Simulation summary

[r2SCAN meta-GGA] SrPtAs (P6₃/mmc, hexagonal): conventional cell volume (Z = 2) = 142.3 Å³
[r²SCAN+rVV10] SiTe₂Se₂ (P2₁, monoclinic): conventional cell volume = 1904 Å³, number of formula units Z = 12
[HSE06 hybrid DFT] CoNiCu3Al5 (P4mm): conventional cell volume = 125.7 Å³, number of atoms in the cell = 10
[DFT (PBEsol)] FrOsF₆ (R-3, rhombohedral): volume of the unit cell (hexagonal axes, 24 atoms) = 463.2 Å³
[r²SCAN+U] Ni₆GeO₈ (Fm-3m, cubic): unit cell volume = 581.4 Å³, number of atoms in the cell = 60
[DFT (PBEsol)] Sn2Si (P-3m1): unit cell volume (6 atoms) = 176.7 Å³, volume per atom = 29.44 Å³
[r2SCAN meta-GGA] BaAs2Te2Se6 (P-1): conventional cell volume = 349.4 Å³, number of formula units Z = 1
[DFT (PBEsol)] zinc-blende cadmium telluride: unit cell volume = 275.0 Å³, number of atoms in the cell = 8
[MACE-MPA-0 (machine-learned potential)] LiSc2NbN4 (Fmm2): cell volume V = 354.8 Å³, number of formula units Z = 4
[DFT (PBE)] ZnZr₂ (I4/mmm, tetragonal): cell volume V = 123.3 Å³, number of atoms in the cell = 6
[DFT (PBE)] t-zirconium dioxide: volume of the unit cell (6 atoms) = 69.24 Å³
[r2SCAN meta-GGA] CeNiB4 (I4/mmm): unit cell volume (48 atoms) = 494.9 Å³
[r2SCAN meta-GGA] Cs₂NaRhCl₆ (P-3m1, trigonal): conventional cell volume (Z = 1) = 297.3 Å³, volume per atom = 29.73 Å³
[r²SCAN+D4] rhombohedral antimony triselenide (R-3m, rhombohedral): unit cell volume (hexagonal axes, Z = 3) = 410.7 Å³
[rigid-ion Morse (force field)] BaSrTi2O6 (Fm-3m): cell volume = 498.5 Å³, number of atoms in the cell = 40
[r2SCAN meta-GGA] Ta₄WMoCu₂ (Amm2, orthorhombic): volume of the unit cell = 254.5 Å³, number of formula units Z = 2, volume per atom = 15.90 Å³
[DFT (PBEsol)] Si₅Ge₂Sn₃ (Cm, monoclinic): cell volume = 484.4 Å³, number of formula units Z = 2
[SevenNet-l3i5 (machine-learned potential)] TiMnPt2 (I4/mmm): unit cell volume = 121.8 Å³, number of formula units Z = 2, volume per atom = 15.23 Å³
[HSE06 hybrid DFT] CaAgP (P63/mmc): cell volume = 126.2 Å³, number of formula units Z = 2
[vdW-DF3-opt2] Rb₂YBiS₄ (P2/m, monoclinic): unit cell volume (8 atoms) = 221.2 Å³, volume per atom = 27.66 Å³
[HSE06 hybrid DFT] MgHgCd₂S₄ (Cm, monoclinic): cell volume = 398.9 Å³, number of atoms in the cell = 16
[HSE06 hybrid DFT] Ag₂CdSiS₃Te (Pc, monoclinic): unit cell volume (16 atoms) = 402.3 Å³, volume per atom = 25.14 Å³
[r²SCAN+rVV10] Cs₂AgCl₅ (I4mm, tetragonal): unit cell volume (Z = 2) = 514.4 Å³, volume per atom = 32.15 Å³
[HSE06 hybrid DFT] KRbSn2O3 (R-3m): cell volume V (hexagonal axes, Z = 3) = 475.7 Å³